Calculated properties

monoclinic ordered BaI1.5Br0.5 in C2/m was studied in r2SCAN+rVV10 shifted to the HSE06 gap, where its refractive index extrapolated to infinite wavelength equals 1.85, its high-frequency dielectric constant equals 3.44, its optical constant n at 589 nm equals 1.90, its long-wavelength birefringence equals 0.018, its birefringence at a wavelength of 589 nm equals 0.019 and its Abbe number (νd) equals 26.
Within r2SCAN+rVV10 shifted to the HSE06 gap, orthorhombic Rb2AgSb in Cmcm is found to have a refractive index extrapolated to infinite wavelength of 2.58, a high-frequency dielectric constant of 6.65, an optical constant n at 589 nm of 3.24, a long-wavelength birefringence of 0.421, a birefringence at a wavelength of 589 nm of 0.777 and an E_onset (direct absorption, α = 1/μm) of 2.30 eV.
Within r2SCAN shifted to the HSE06 gap + spin-orbit coupling, rhombohedral RbBi(SO4)2 in R-3 is found to have a refractive index extrapolated to infinite wavelength of 1.75, a high-frequency dielectric constant of 3.05, an optical constant n at 589 nm of 1.78, a long-wavelength birefringence of 0.019, a birefringence at a wavelength of 589 nm of 0.021 and an Abbe number (νd) of 30.
Within r2SCAN+U shifted to the HSE06 gap, triclinic Li2USnCl8 in P-1 is found to have a refractive index extrapolated to infinite wavelength of 1.79, a high-frequency dielectric constant of 3.22, an optical constant n at 589 nm of 1.84, a long-wavelength birefringence of 0.105, a birefringence at a wavelength of 589 nm of 0.127 and an Abbe number (νd) of 22.
VO2 in P-1 was studied in r2SCAN+U shifted to the HSE06 gap, where its refractive index extrapolated to infinite wavelength equals 2.33, its high-frequency dielectric constant equals 5.42, its optical constant n at 589 nm equals 2.52, its long-wavelength birefringence equals 0.216, its birefringence at a wavelength of 589 nm equals 0.262 and its E_onset (direct absorption, α = 1/μm) equals 2.49 eV. Experimentally, VO2 (P21/c) has a refractive index of 2.76 (at 3400 nm) and an electronic permittivity of 9.7.
Within r2SCAN+U shifted to the HSE06 gap, triclinic CrVO3 in P1 is found to have a refractive index extrapolated to infinite wavelength of 2.34, a high-frequency dielectric constant of 5.48, an optical constant n at 589 nm of 2.49, a long-wavelength birefringence of 0.056, a birefringence at a wavelength of 589 nm of 0.108 and an E_onset (direct absorption, α = 1/μm) of 2.53 eV.
Cu6Hg3As4S12 in R3 was studied in r2SCAN shifted to the HSE06 gap, where its refractive index extrapolated to infinite wavelength equals 3.08, its high-frequency dielectric constant equals 9.48, its optical constant n at 589 nm equals 3.51, its long-wavelength birefringence equals 0.001, its birefringence at a wavelength of 589 nm equals 0.053 and its E_onset (direct absorption, α = 1/μm) equals 1.28 eV.
Within r2SCAN+U shifted to the HSE06 gap, monoclinic Ca3Mo2O7 in Cc is found to have a refractive index extrapolated to infinite wavelength of 2.28, a high-frequency dielectric constant of 5.21, an optical constant n at 589 nm of 2.62, a long-wavelength birefringence of 0.221, a birefringence at a wavelength of 589 nm of 0.913 and an E_onset (direct absorption, α = 1/μm) of 1.84 eV.
Within r2SCAN+rVV10 shifted to the HSE06 gap, monoclinic Cs3YU2Te6 in C2/m is found to have a refractive index extrapolated to infinite wavelength of 2.51, a high-frequency dielectric constant of 6.32, an optical constant n at 589 nm of 2.27, a long-wavelength birefringence of 0.248, a birefringence at a wavelength of 589 nm of 0.134 and an E_onset (direct absorption, α = 1/μm) of 1.24 eV.
Cs6IBr5 in C2/m was studied in r2SCAN+rVV10 shifted to the HSE06 gap, where its refractive index extrapolated to infinite wavelength equals 1.64, its high-frequency dielectric constant equals 2.68, its optical constant n at 589 nm equals 1.66, its long-wavelength birefringence equals 0.000, its birefringence at a wavelength of 589 nm equals 0.000 and its Abbe number (νd) equals 35.
triclinic Fe11Ga13O32 in P-1 was studied in r2SCAN+U shifted to the HSE06 gap, where its refractive index extrapolated to infinite wavelength equals 2.17, its high-frequency dielectric constant equals 4.70, its optical constant n at 589 nm equals 2.05, its long-wavelength birefringence equals 0.259, its birefringence at a wavelength of 589 nm equals 0.261 and its E_onset (direct absorption, α = 1/μm) equals 1.11 eV.
cubic Cs2TlSbCl6 in Fm-3m was studied in r2SCAN+rVV10 shifted to the HSE06 gap, where its refractive index extrapolated to infinite wavelength equals 2.07, its high-frequency dielectric constant equals 4.28, its optical constant n at 589 nm equals 2.35, its E_onset (direct absorption, α = 1/μm) equals 1.87 eV, its calculated excess of the optical onset over the energy gap equals 0.02 eV and its E_onset (direct absorption, α = 10/μm) equals 2.75 eV.
orthorhombic RbZnAlAs2 in Cmme was studied in r2SCAN+rVV10 shifted to the HSE06 gap, where its refractive index extrapolated to infinite wavelength equals 2.72, its high-frequency dielectric constant equals 7.40, its optical constant n at 589 nm equals 3.09, its long-wavelength birefringence equals 0.243, its birefringence at a wavelength of 589 nm equals 0.396 and its E_onset (direct absorption, α = 1/μm) equals 2.38 eV.
Within r2SCAN shifted to the HSE06 gap + spin-orbit coupling, FrRbAt2 in R-3m is found to have a refractive index extrapolated to infinite wavelength of 1.80, a high-frequency dielectric constant of 3.23, an optical constant n at 589 nm of 1.88, a long-wavelength birefringence of 0.006, a birefringence at a wavelength of 589 nm of 0.009 and an Abbe number (νd) of 12.
Within r2SCAN+rVV10 shifted to the HSE06 gap, triclinic C18H30O2 in P-1 is found to have a refractive index extrapolated to infinite wavelength of 1.66, a high-frequency dielectric constant of 2.76, an optical constant n at 589 nm of 1.69, a long-wavelength birefringence of 0.173, a birefringence at a wavelength of 589 nm of 0.197 and an Abbe number (νd) of 32.
Within r2SCAN shifted to the HSE06 gap, orthorhombic Ca5Si2As6 in Pbam is found to have a refractive index extrapolated to infinite wavelength of 3.25, a high-frequency dielectric constant of 10.5, an optical constant n at 589 nm of 3.69, a long-wavelength birefringence of 0.270, a birefringence at a wavelength of 589 nm of 0.122 and an E_onset (direct absorption, α = 1/μm) of 0.79 eV.